{"formula": "Sc2InS4", "sg": "Fd-3m", "xc": "r²SCAN", "minimum In–S interatomic distance [Å]": 2.54, "minimum Sc–S interatomic distance [Å]": 2.60}
{"formula": "chromium ditelluride", "sg": "Cmce", "xc": "r2SCAN+rVV10", "minimum Cr–Te interatomic distance [Å]": 2.69}
{"formula": "Sc2ZrAl2", "sg": "Cmcm", "xc": "r²SCAN", "minimum Sc–Al interatomic distance [Å]": 2.97, "minimum Zr–Al interatomic distance [Å]": 2.98, "distance between nearest scandium atoms [Å]": 2.99}
{"formula": "PbMgSn2Cl8", "sg": "P2/m", "xc": "r2SCAN+rVV10", "minimum Mg–Cl interatomic distance [Å]": 2.52, "minimum Sn–Cl interatomic distance [Å]": 2.82, "minimum Pb–Cl interatomic distance [Å]": 2.86}
{"formula": "Ba2CuZn", "sg": "P63/mmc", "xc": "r2SCAN+rVV10", "minimum Cu–Zn interatomic distance [Å]": 2.61, "minimum Ba–Cu interatomic distance [Å]": 3.35}
{"formula": "Pt6Cu5", "sg": "P-1", "xc": "r²SCAN", "minimum Pt–Cu interatomic distance [Å]": 2.61}
{"formula": "C30H26CuN4O4", "sg": "P-1", "xc": "r2SCAN+rVV10", "minimum N–H interatomic distance [Å]": 1.03, "minimum H–C interatomic distance [Å]": 1.08, "minimum C–O interatomic distance [Å]": 1.25, "minimum N–C interatomic distance [Å]": 1.33, "distance between nearest carbon atoms [Å]": 1.39, "minimum Cu–O interatomic distance [Å]": 1.96}
{"formula": "Rb2AsF5", "sg": "Cmcm", "xc": "r²SCAN", "minimum As–F interatomic distance [Å]": 1.79, "minimum Rb–F interatomic distance [Å]": 2.77}
{"formula": "Rb2KHTe", "sg": "P4/mmm", "xc": "r2SCAN+rVV10", "minimum K–H interatomic distance [Å]": 2.70, "minimum Rb–H interatomic distance [Å]": 2.75, "minimum Rb–Te interatomic distance [Å]": 3.86}
{"formula": "Mg2CuIn", "sg": "Amm2", "xc": "r²SCAN", "minimum Cu–In interatomic distance [Å]": 2.67, "minimum Mg–Cu interatomic distance [Å]": 2.73}
{"formula": "GaCr4Se8", "sg": "F-43m", "xc": "r²SCAN", "minimum Ga–Se interatomic distance [Å]": 2.42, "minimum Cr–Se interatomic distance [Å]": 2.47}
{"formula": "Sc3ZrCo", "sg": "C2/m", "xc": "r²SCAN", "minimum Sc–Co interatomic distance [Å]": 2.64, "distance between nearest zirconium atoms [Å]": 3.08}
{"formula": "ZrNiIrZn", "sg": "I-4m2", "xc": "r²SCAN", "minimum Ni–Zn interatomic distance [Å]": 2.71, "minimum Zr–Ir interatomic distance [Å]": 2.71, "minimum Zr–Ni interatomic distance [Å]": 2.71}
{"formula": "beryllium telluride", "sg": "P42/mnm", "xc": "r²SCAN", "minimum Be–Te interatomic distance [Å]": 2.43}
{"formula": "BaHgBr4", "sg": "I41/a", "xc": "r2SCAN+rVV10", "minimum Hg–Br interatomic distance [Å]": 2.65, "minimum Ba–Br interatomic distance [Å]": 3.26}
{"formula": "Cs5BaBr6", "sg": "C2/m", "xc": "r2SCAN+rVV10", "minimum Ba–Br interatomic distance [Å]": 3.27, "minimum Cs–Br interatomic distance [Å]": 3.58}
{"formula": "Tl2ScNpSe4", "sg": "P2/m", "xc": "r2SCAN+rVV10", "minimum Sc–Se interatomic distance [Å]": 2.75, "minimum Np–Se interatomic distance [Å]": 2.90, "minimum Tl–Se interatomic distance [Å]": 3.22}
{"formula": "AgZnFeF6", "sg": "P-31c", "xc": "r2SCAN+U", "minimum Fe–F interatomic distance [Å]": 1.95, "minimum Zn–F interatomic distance [Å]": 2.03, "minimum Ag–F interatomic distance [Å]": 2.46}
{"formula": "Hf4Co3Al16", "sg": "P4/mmm", "xc": "r²SCAN", "minimum Co–Al interatomic distance [Å]": 2.27, "distance between nearest aluminum atoms [Å]": 2.57, "minimum Hf–Al interatomic distance [Å]": 2.89}
{"formula": "Mo15Se19", "sg": "R-3c", "xc": "r²SCAN", "minimum Mo–Se interatomic distance [Å]": 2.53}
{"formula": "RbVOF4", "sg": "P21/c", "xc": "r²SCAN", "minimum V–O interatomic distance [Å]": 1.57, "minimum V–F interatomic distance [Å]": 1.80, "minimum Rb–F interatomic distance [Å]": 2.82}
{"formula": "Zr2Cu7", "sg": "C2/m", "xc": "r²SCAN", "distance between nearest copper atoms [Å]": 2.40, "minimum Zr–Cu interatomic distance [Å]": 2.78}
{"formula": "Ta5Si3B", "sg": "P63/mcm", "xc": "r²SCAN", "minimum Ta–B interatomic distance [Å]": 2.29, "distance between nearest tantalum atoms [Å]": 2.63, "minimum Ta–Si interatomic distance [Å]": 2.65}
{"formula": "LiSc2NbN4", "sg": "Fmm2", "xc": "r²SCAN", "minimum Nb–N interatomic distance [Å]": 1.97, "minimum Li–N interatomic distance [Å]": 2.18, "minimum Sc–N interatomic distance [Å]": 2.19}
{"formula": "Fr4Pa3O10", "sg": "I4/mmm", "xc": "r²SCAN", "minimum Pa–O interatomic distance [Å]": 1.99, "minimum Fr–O interatomic distance [Å]": 3.16}
{"formula": "C4H10Cl4NbS2", "sg": "P21", "xc": "r2SCAN+rVV10", "minimum C–H interatomic distance [Å]": 1.09, "minimum C–S interatomic distance [Å]": 1.80, "minimum Nb–Cl interatomic distance [Å]": 2.34}
{"formula": "K3Y2RhO6", "sg": "C2/m", "xc": "r²SCAN", "minimum Rh–O interatomic distance [Å]": 2.16, "minimum Y–O interatomic distance [Å]": 2.28, "minimum K–O interatomic distance [Å]": 2.67}
{"formula": "BaH2P2O6·2H2O", "sg": "C2221", "xc": "r²SCAN", "minimum H–O interatomic distance [Å]": 0.97, "minimum P–O interatomic distance [Å]": 1.51, "minimum Ba–O interatomic distance [Å]": 2.78}
{"formula": "TiRuRhIr", "sg": "Pmmm", "xc": "r²SCAN", "minimum Ru–Ir interatomic distance [Å]": 2.70, "minimum Ti–Rh interatomic distance [Å]": 2.70}
{"formula": "C12H12AgCuN3O7", "sg": "P-1", "xc": "r2SCAN+rVV10", "minimum C–H interatomic distance [Å]": 1.09, "minimum C–N interatomic distance [Å]": 1.16, "minimum O–N interatomic distance [Å]": 1.23, "minimum C–O interatomic distance [Å]": 1.26, "distance between nearest carbon atoms [Å]": 1.40, "minimum Cu–O interatomic distance [Å]": 1.92}
{"formula": "Li3La2CeS6", "sg": "C2/m", "xc": "r²SCAN", "minimum Li–S interatomic distance [Å]": 2.76, "minimum Ce–S interatomic distance [Å]": 2.85, "minimum La–S interatomic distance [Å]": 2.88}
{"formula": "Pt9CuSb2", "sg": "P4/mmm", "xc": "r²SCAN", "minimum Pt–Cu interatomic distance [Å]": 2.73, "distance between nearest platinum atoms [Å]": 2.73, "minimum Pt–Sb interatomic distance [Å]": 2.76}